First-principles data

Formula, Space group, Case, Method, Result
Ca₂MgIr₄Ge₃, "P4̄m2, #115", -, DFT (r2SCAN), energy above hull 0.0 meV/atom; cohesive energy 5.28 eV/atom; states at Fermi level 0.34 per eV per atom; unenhanced Sommerfeld coefficient 8.0 mJ/(mol K²); density 10 g/cm³; formation energy with spin-orbit coupling -0.652 eV/atom
Co2Cu5Ni5, C2/m, on the lattice of Co2Pt5Ni5, PBEsol+DMFT, electronic heat capacity coefficient γ 255.6 mJ/(mol K²)
BiMg₂O₄, "Fd3̄m, #227", -, "HSE06, harmonic, at constant volume", harmonic heat capacity at 298 K by HSE06 138.6 J/(mol K)
CuInSnS4, Imma, -, DFT (r2SCAN), isochoric heat capacity (50 K) 44.1 J/(mol K); isochoric heat capacity (100 K) 95.9 J/(mol K); isochoric heat capacity (200 K) 144.9 J/(mol K); isochoric heat capacity (298 K) 159.6 J/(mol K); isochoric heat capacity (600 K) 170.8 J/(mol K); isochoric heat capacity (1000 K) 172.9 J/(mol K)
RbLiUSe₃, "P2₁/m, #11", -, r²SCAN+rVV10, energy above hull 24 meV/atom; cohesive energy 4.31 eV/atom; states at Fermi level 0.43 per eV per atom; unenhanced Sommerfeld coefficient 6.12 mJ/(mol K²); density 5.29 g/cm³; formation energy with spin-orbit coupling -1.548 eV/atom
Fe₃GeTe₂, "P6₃/mmc, #194", -, PBEsol+DMFT, electronic heat capacity coefficient γ 112.56 mJ/(mol K²)
L12 TiIr₃, "Pm3̄m, #221", -, PBEsol+DMFT, electronic heat capacity coefficient γ 6.960 mJ/(mol K²)
ordered PdS₀.₅Se₀.₅, "P4̄m2, #115", -, DFT-PBEsol, lowest optical phonon at the zone centre (negative if imaginary) 98.52 cm⁻¹; mean linear thermal expansion coefficient at 300 K 3.236 10⁻⁶/K; mean Grüneisen parameter at 300 K 0.472; heat capacity at constant pressure at 300 K 45.82 J/(mol K); entropy at 298.15 K 64.52 J/(mol K)
Sc₂NiRu₃, "R3̄m, #166", -, DFT (r2SCAN), energy above hull 1 meV/atom; cohesive energy 5.69 eV/atom; states at Fermi level 0.50 per eV per atom; unenhanced Sommerfeld coefficient 7.08 mJ/(mol K²); density 8.09 g/cm³
V-phase Sc₂AlSi₂, -, -, "r²SCAN, harmonic", ratio of the lowest phonon gap's upper edge to its lower (1 if there is no gap) by r2SCAN 1.16; zero-point energy by r2SCAN 47.2 meV per atom; vibrational entropy at 298 K by r2SCAN 115.0 J/(mol K)
Ru₃Ir₃Co(112̄0) slab, "R3m, #160", 4.0 Å thick, PBEsol+DMFT, electronic heat capacity coefficient γ 47.418 mJ/(mol K²)
CaNb₂F₁₂, "C2, #5", -, r²SCAN+rVV10, isochoric heat capacity (50 K) 84 J/(mol K); isochoric heat capacity (100 K) 170 J/(mol K); isochoric heat capacity (200 K) 261 J/(mol K); isochoric heat capacity (298 K) 306 J/(mol K); isochoric heat capacity (600 K) 352 J/(mol K); isochoric heat capacity (1000 K) 366 J/(mol K)
Ca₂Cu₃NiAs₄, "P4̄m2, #115", -, PBEsol+DMFT, electronic heat capacity coefficient γ 11.48 mJ/(mol K²)
Mn₂Ga₂Sn, "C2/m, #12", -, DFT (r2SCAN), energy above hull 168 meV/atom; cohesive energy 3.10 eV/atom; states at Fermi level 0.34 per eV per atom; unenhanced Sommerfeld coefficient 4.00 mJ/(mol K²); density 6.84 g/cm³; formation energy with spin-orbit coupling -0.020 eV/atom
half-Heusler ZrCoSn, -, -, DFT (r2SCAN), energy above hull 38 meV/atom; cohesive energy 4.98 eV/atom; states at Fermi level 1.01 per eV per atom; unenhanced Sommerfeld coefficient 7.11 mJ/(mol K²); density 7.65 g/cm³; formation energy with spin-orbit coupling -0.426 eV/atom
Pt3Al, -, -, DFT (r2SCAN), volume change on forming from the elements -4.54 %; heat of formation -284.4 kJ/mol; energy above competing phases -22.0 kJ/mol